* Cu5PdS4 (Pmmn): r²SCAN hyperbolic bandwidth 0.00 eV, average interband ε₂ between 800 and 2500 nm 20
* ZrAgGa (P6_3/mmc, no. 194): PBEsol DOS within ~0.4 eV of E_F 0.669 states/eV per atom, max. Γ phonon freq. (computed cell) 227.8 cm^-1
* TiVInC (P-3m1): r²SCAN absolute value of the nuclear quadrupole coupling constant of vanadium 0.961 MHz, position of the highest-frequency peak in the vanadium NQR spectrum 0.206 MHz, In-site V_zz -21.8 ×10²¹ V/m², η of the EFG at In 0.00, absolute value of the nuclear quadrupole coupling constant of indium 408 MHz, position of the highest-frequency peak in the indium NQR spectrum 67.9 MHz
* RhTaO4 (I4_1md, no. 109): r²SCAN electron Fröhlich coupling constant 2.25, electron polaron stabilization energy 124 meV, polaron mass for electrons 3.2 m_0, Fröhlich coupling constant α for holes 1.89, polaronic binding energy of a hole 104 meV, m_pol (holes) 2.2 m_0
* LaPd6Cu6 (Immm, no. 71): r²SCAN formation energy -0.34 eV/atom
* C14H13BrHgI2N4 (P-1): r2SCAN+rVV10 average volume of mercury atoms by Bader partitioning 26.0 Å³, average volume of carbon atoms by Bader partitioning 10.2 Å³, average volume of nitrogen atoms by Bader partitioning 12.3 Å³, average volume of hydrogen atoms by Bader partitioning 6.6 Å³, average volume of iodine atoms by Bader partitioning 52.9 Å³, average volume of bromine atoms by Bader partitioning 35.4 Å³
* Li8TaNb7O24 (R3, no. 146), vacancy on the O sublattice, site multiplicity 9, Wyckoff letter b, coordinates 0.02, 0.67, 0.22: r2SCAN with HSE06 band edges (remark: further charges may be stable) emission bandwidth at 300 K for hole capture by a center of charge +1 0.50 eV
* AlSnO3 (P-31m, no. 162), evaluated at temperature T = 300 K: r²SCAN lattice component of thermal conductivity (κ_l) 22 W m⁻¹ K⁻¹, κ_L (isotopically pure) 22 W m⁻¹ K⁻¹, lattice thermal conductivity of a polycrystal with 100 nm grains 8.9 W m⁻¹ K⁻¹, lattice thermal diffusivity α_L 10 mm²/s, isochoric volumetric heat capacity 2.12 MJ/(m³ K), heat-capacity-weighted anharmonic phonon linewidth as a percentage of frequency 0.99
* Cd0.75Zn0.25Se/GaSb0.75P0.25 heterojunction, coherently strained to (110)-oriented InP: HSE06+SOC (remark: this method failed a lab check: barrier for electrons) band offset CBM(second layer) − CBM(first layer) 0.679 eV
* UZn2Ge2 (I4/mmm, no. 139): PBEsol V/N 17.5 Å³ per atom
* Zr6CuC4 (Cmcm, no. 63): r²SCAN 400–700 nm absorption cross section per volume of a sphere in water in the small-particle limit 15 μm²/μm³, 700–1350 nm absorption cross section per volume of a sphere in water in the small-particle limit 7.3 μm²/μm³
* Li2CdCoN2 (Cm, no. 8): PBEsol+SOC DOS within ~0.4 eV of E_F 0.509 states/eV per atom
* Sr2(CN2)I2 (C2/m, no. 12): r2SCAN+rVV10 m_h* at 3° from [10−1] 0.86 m_0, m*_h,b 0.91 m_0, m_h* at 9° from [101] 3.3 m_0
* langbeinite-type Cs2Ca2Be3F12: r²SCAN average volume of cesium atoms by Bader partitioning 35.4 Å³, average volume of calcium atoms by Bader partitioning 11.8 Å³, average volume of beryllium atoms by Bader partitioning 1.3 Å³, average volume of fluorine atoms by Bader partitioning 16.7 Å³
* FePt(101) on top of ZrH2(101): r2SCAN+rVV10 ideal work of separation 2.83 J m-2, minimum distance across the interface d_min 1.93 Å, work function of the film minus that of the substrate 0.954 eV
* BaSbO2F (Cmcm, no. 63): r2SCAN shifted to the HSE06 gap static refractive index n(0) 1.86, ion-clamped dielectric constant 3.45, index of refraction at 589 nm 1.90, birefringence in the long-wavelength limit 0.091, double refraction for 589 nm light 0.103, Abbe number (ν_d) 31